- B1 F7 Sn2 [C2/m]: r2SCAN+rVV10 unit cell volume (Z = 4) 594.8 Å³, volume per atom 14.87 Å³
- Mo5 Si6 [I4/mmm]: r²SCAN unit cell volume (Z = 2) 302.5 Å³
- Bi3 In3 Se8 [R3̄m]: GGA-PBEsol unit cell volume (hexagonal axes, Z = 3) 1258 Å³, volume per atom 29.95 Å³
- Ag2 Ba1 Pb1 Zn1 [Imm2]: HSE06 unit-cell volume (10 atoms) 263.7 Å³